a fit to the RPA's screening (on r²SCAN's bands) gives Zr(SeO3)2 (R-3) an inverse range of the dielectric screening of 1.30 Å⁻¹.
a fit to the RPA's screening (on r²SCAN's bands) predicts that Cs2TeO3 (P-3, No. 147) has an inverse range of the dielectric screening of 1.25 Å⁻¹.
a fit to the RPA's screening (on r²SCAN's bands) predicts that LiGe2Br5 (Cm, No. 8) has an inverse range of the dielectric screening of 1.13 Å⁻¹.
a fit to the RPA's screening (on r²SCAN's bands) gives WRb2O4 (C2/m, No. 12) an inverse range of the dielectric screening of 1.33 Å⁻¹.
a fit to the RPA's screening (on r²SCAN's bands) gives Ga4GeSb2Te (I-4) an inverse range of the dielectric screening of 1.15 Å⁻¹.
a fit to the RPA's screening (on r²SCAN's bands) predicts that GeSi7 (P-43m, No. 215) has an inverse range of the dielectric screening of 1.22 Å⁻¹.
a fit to the RPA's screening (on r²SCAN's bands) predicts that ZnCd4Te5 (I-4, No. 82) has an inverse range of the dielectric screening of 1.14 Å⁻¹.
a fit to the RPA's screening (on r²SCAN's bands) predicts that wurtzite AlP (P63mc) has an inverse range of the dielectric screening of 1.21 Å⁻¹.
a fit to the RPA's screening (on r²SCAN's bands) gives Zn2HgTe3 (Cc, No. 9) an inverse range of the dielectric screening of 1.16 Å⁻¹.
a fit to the RPA's screening (on r²SCAN's bands) gives needle-like SrHfSe3 (Pnma) an inverse range of the dielectric screening of 1.24 Å⁻¹.
a fit to the RPA's screening (on r²SCAN's bands) gives SiS (Cmc21) an inverse range of the dielectric screening of 1.20 Å⁻¹.
a fit to the RPA's screening (on r²SCAN's bands) predicts that Sn3TiO8 (Immm, No. 71) has an inverse range of the dielectric screening of 1.43 Å⁻¹.